Computed values

PdUAs [P6$_{3}$/mmc, hexagonal]; r²SCAN (remark: the crystal is unstable); energy liberated by reaction with solid H2O: 2.24 eV per molecule
UGeSe [I4/mmm, tetragonal]; r²SCAN (remark: the crystal is unstable); energy liberated by reaction with solid H2O: 2.82 eV per molecule